Task: estimate the PBEsol result for orthorhombic CaPdAlSi (Cmcm).
Answer: ω$_{ln}$ 14.5 meV, intrinsic London penetration depth 46 nm, ξ$_{clean}$ 837 nm and λ⟨ω²⟩ 210 meV²

Task: estimate the PBEsol result for tetragonal Nb$_{3}$H (I-4m2).
Answer: ω$_{ln}$ 16.4 meV, intrinsic London penetration depth 41 nm, ξ$_{clean}$ 121 nm, superconducting gap variation over the Fermi surface 35 % and λ⟨ω²⟩ 671 meV²

Q: What does PBEsol give for anti-NiAs-type NbN?
A: The ω$_{ln}$ is 32.2 meV and the λ⟨ω²⟩ is 319 meV².

Task: estimate the PBEsol result for tetragonal SrCu$_{2}$GeAs (I4mm).
Answer: ω$_{ln}$ 11.4 meV and λ⟨ω²⟩ 68 meV²

Task: estimate the PBEsol result for RaPd2Cd2 (I4/mmm).
Answer: ω$_{ln}$ 8.4 meV and λ⟨ω²⟩ 23 meV²

Task: estimate the PBEsol result for Tc6CoGe (P-6m2).
Answer: ω$_{ln}$ 16.8 meV, intrinsic London penetration depth 66 nm, ξ$_{clean}$ 35 nm, superconducting gap variation over the Fermi surface 61 %, λ⟨ω²⟩ 302 meV² and thermodynamic critical field H$_{c}$ at 0 K 109 mT

Task: estimate the PBEsol result for MoSi2-type Zr$_{2}$Pd (I4/mmm).
Answer: ω$_{ln}$ 11.0 meV, intrinsic London penetration depth 51 nm, ξ$_{clean}$ 1797 nm and λ⟨ω²⟩ 83 meV²

Q: What does PBEsol give for tetragonal PdH (P4$_{2}$/mmc)?
A: The ω$_{ln}$ is 19.6 meV, the intrinsic London penetration depth is 42 nm, the ξ$_{clean}$ is 838 nm, the superconducting gap variation over the Fermi surface is 87 % and the λ⟨ω²⟩ is 2211 meV².

Task: estimate the PBEsol result for rhombohedral Ac$_{2}$Rh$_{3}$Zn (R-3m).
Answer: ω$_{ln}$ 10.3 meV, intrinsic London penetration depth 60 nm, ξ$_{clean}$ 1572 nm and λ⟨ω²⟩ 65 meV²

Q: What does PBEsol give for ZrNb3 (Fm-3m)?
A: The ω$_{ln}$ is 10.5 meV, the intrinsic London penetration depth is 46 nm, the ξ$_{clean}$ is 6 nm, the superconducting gap variation over the Fermi surface is 12 % and the λ⟨ω²⟩ is 420 meV².

Q: What does PBEsol give for rhombohedral Au$_{2}$HgTl$_{2}$Bi (R3m)?
A: The ω$_{ln}$ is 4.8 meV, the intrinsic London penetration depth is 49 nm, the ξ$_{clean}$ is 506 nm, the superconducting gap variation over the Fermi surface is 12 % and the λ⟨ω²⟩ is 29 meV².

Q: What does PBEsol give for vulcanite CuTe?
A: The ω$_{ln}$ is 6.7 meV, the intrinsic London penetration depth is 46 nm, the ξ$_{clean}$ is 1151 nm, the superconducting gap variation over the Fermi surface is 232 % and the λ⟨ω²⟩ is 45 meV².